First-principles data

r2SCAN+rVV10 run on tetragonal ordered CsMg0.5Cd0.5Bi (P-4m2) finished: hole effective mass in the ab plane = 0.28 m0, hole effective mass along c = 2.6 m0
r2SCAN+rVV10 run on monoclinic K3BSe3 (C2/c) finished: effective hole mass parallel to b = 1.6 m0, hole mass along the a-axis = 1.9 m0, m_h* (⊥ ab plane) = 8.7 m0
r2SCAN+rVV10 run on tetragonal ErW(CN)8·4H2O (P4/nmm) finished: hole effective mass in the ab plane = 17 m0, hole effective mass along c = 22 m0
r2SCAN run on trigonal K3Cu2Cl9 (P-3m1) finished: hole effective mass in the ab plane = 2.1 m0, hole effective mass along c = 3.0 m0
r2SCAN+rVV10 run on tetragonal SrGa2Se4 (I422) finished: hole effective mass in the ab plane = 0.71 m0, hole effective mass along c = 1.1 m0
r2SCAN run on trigonal Rb3TlRu2O8 (P-3m1) finished: hole effective mass in the ab plane = 19 m0, hole effective mass along c = 27 m0
r2SCAN run on orthorhombic FrPH4 (Cmcm) finished: hole effective mass along c = 0.40 m0, hole mass along the a-axis = 3.0 m0, effective hole mass parallel to b = 32 m0
r2SCAN+rVV10 run on BTe (R-3m) finished: hole effective mass in the ab plane = 1.2 m0, hole effective mass along c = 0.26 m0
r2SCAN run on tetragonal BeInAlS4 (I-4) finished: hole effective mass in the ab plane = 3.2 m0, hole effective mass along c = 2.7 m0
r2SCAN run on monoclinic Na5P3O10 (C2/c) finished: hole mass along the a-axis = 11 m0, effective hole mass parallel to b = 25 m0
r2SCAN+U run on huntite-type NdFe3(BO3)4 finished: hole effective mass in the ab plane = 2.9 m0, hole effective mass along c = 4.5 m0
r2SCAN run on monoclinic EuAl3(BO3)4 (C2) finished: effective hole mass parallel to b = 5.1 m0, m_h* (24° from c) = 6.3 m0, effective hole mass along a direction tilted 24° from the normal to the b–c plane = 15 m0
r2SCAN run on orthorhombic Ra2ThO4 (Pbam) finished: hole effective mass along c = 3.3 m0, hole mass along the a-axis = 4.1 m0, effective hole mass parallel to b = 10 m0
r2SCAN+rVV10 run on AgXeF9 (I4/m) finished: hole effective mass in the ab plane = 3.1 m0
r2SCAN run on SrY2O4 (Pnma) finished: hole effective mass along c = 2.5 m0, hole mass along the a-axis = 3.1 m0, effective hole mass parallel to b = 3.8 m0
r2SCAN run on monoclinic Ho2S3 (P2_1/m) finished: effective mass of holes at an angle of 13° to [10−1] = 0.85 m0, effective hole mass parallel to b = 1.1 m0, effective mass of holes at an angle of 17° to [101] = 2.3 m0
r2SCAN+rVV10 run on orthorhombic RbGeI3 (P2_12_12_1) finished: hole mass along the a-axis = 0.88 m0, effective hole mass parallel to b = 1.1 m0, hole effective mass along c = 1.4 m0
r2SCAN+rVV10 run on rhombohedral RbTl2HoBr6 (R3) finished: hole effective mass in the ab plane = 2.8 m0, hole effective mass along c = 15 m0
r2SCAN+U+rVV10 run on monoclinic RbMoCl6 (Cm) finished: effective hole mass along a direction tilted 3° from the normal to the b–c plane = 9.8 m0, effective hole mass parallel to b = 12 m0
r2SCAN run on monoclinic BiNF3 (C2/c) finished: hole effective mass at 11° from the a axis = 2.5 m0, hole effective mass m_h* at 11° from the (001) normal = 3.9 m0, effective hole mass parallel to b = 6.6 m0
r2SCAN+rVV10 run on monoclinic MoO3 (Pc) finished: hole effective mass along c = 1.4 m0, effective hole mass parallel to b = 2.1 m0
r2SCAN+U+rVV10 run on rhombohedral RbCo2SbBr8 (R-3) finished: hole effective mass in the ab plane = 6.7 m0, hole effective mass along c = 6.8 m0
r2SCAN+rVV10 run on CsRbLiI3 (Cmcm) finished: hole effective mass along c = 0.39 m0, hole mass along the a-axis = 20 m0
r2SCAN+U run on MgZnMnF6 (P-31c) finished: hole effective mass in the ab plane = 39 m0
r2SCAN+U run on Cu2CoGaO4 (P-3m1) finished: hole effective mass in the ab plane = 2.2 m0, hole effective mass along c = 29 m0
r2SCAN run on TlScSnF6 (P3) finished: hole effective mass in the ab plane = 3.4 m0, hole effective mass along c = 6.1 m0
r2SCAN+rVV10 run on Rb4AuI2Cl (P2/m) finished: effective hole mass parallel to b = 2.7 m0, hole mass along the a-axis = 4.0 m0, m_h* (⊥ ab plane) = 16 m0
r2SCAN run on BaMgSiO4 (P63) finished: hole effective mass along c = 6.3 m0
r2SCAN+rVV10 run on Cs3AlAs2 (P21/c) finished: hole effective mass along c = 4.7 m0, effective hole mass parallel to b = 5.3 m0
r2SCAN+U run on orthorhombic MgFe2O(PO4)2 (Pnma) finished: effective hole mass parallel to b = 2.0 m0, hole effective mass along c = 21 m0, hole mass along the a-axis = 36 m0
r2SCAN+rVV10 run on Ba2Cu2ThTe5 (C2/m) finished: effective hole mass parallel to b = 0.60 m0, hole effective mass at 11° from the a axis = 0.82 m0, hole effective mass m_h* at 11° from the (001) normal = 1.4 m0
r2SCAN run on orthorhombic Sm3GaO6 (Cmc2_1) finished: hole effective mass along c = 0.90 m0, effective hole mass parallel to b = 7.8 m0, hole mass along the a-axis = 11 m0